Calculated properties

formula; symmetry; case; theory; remark; result
α-Si₄Zr₅; -; single arsenic impurity atom; r²SCAN; it replaces Si; "ΔH_soln (at solute saturation) 0.17 eV; solute-induced volume change 0.6 Å³ per solute atom"
m-B₃Ni₄; -; single phosphorus impurity atom; r²SCAN; it replaces B; "ΔH_soln (at solute saturation) 1.27 eV; solute-induced volume change 5.3 Å³ per solute atom"
CGaNb₃; Cmcm; single bismuth impurity atom; r²SCAN; it replaces Ga; "ΔH_soln (at solute saturation) 1.15 eV; solute-induced volume change 9.2 Å³ per solute atom"
C11b tungsten silicide; -; single arsenic impurity atom; r²SCAN; it replaces Si; "ΔH_soln (at solute saturation) 0.96 eV; solute-induced volume change 2.9 Å³ per solute atom"
cementite-type Pd₃Si; -; single phosphorus impurity atom; r²SCAN; it replaces Si; "ΔH_soln (at solute saturation) -0.01 eV; solute-induced volume change 0.6 Å³ per solute atom"
hexagonal pentatitanium trisilicide; -; single aluminum impurity atom; r²SCAN; it replaces Si; "ΔH_soln (at solute saturation) 0.21 eV; solute-induced volume change 3.9 Å³ per solute atom"
rock-salt VN; Fm-3m; dilute W solute; r²SCAN; it replaces V; "ΔH_soln (at solute saturation) 0.81 eV; solute-induced volume change 4.5 Å³ per solute atom"
V3Ni; Pm-3n; dilute Si solute; r²SCAN; it replaces Ni; "ΔH_soln (at solute saturation) -0.01 eV; solute-induced volume change 0.3 Å³ per solute atom"
CNb₂S MAX phase; -; single silicon impurity atom; r²SCAN; it replaces S; "ΔH_soln (at solute saturation) 0.94 eV; solute-induced volume change 0.7 Å³ per solute atom"
Te₄V₃; C2/m; single copper impurity atom; r²SCAN; it replaces V; "ΔH_soln (at solute saturation) 0.40 eV; solute-induced volume change -4.6 Å³ per solute atom; impurity magnetic moment -0.1 μ_B"
GePtSr; P2₁3; single gallium impurity atom; r²SCAN; it replaces Ge; "ΔH_soln (at solute saturation) 0.01 eV; solute-induced volume change 2.4 Å³ per solute atom"
B₂Mg₂NiRh₅; P4/mbm; single cobalt impurity atom; r²SCAN; it replaces Ni; "ΔH_soln (at solute saturation) -0.11 eV; solute-induced volume change 1.1 Å³ per solute atom; impurity magnetic moment 2.3 μ_B"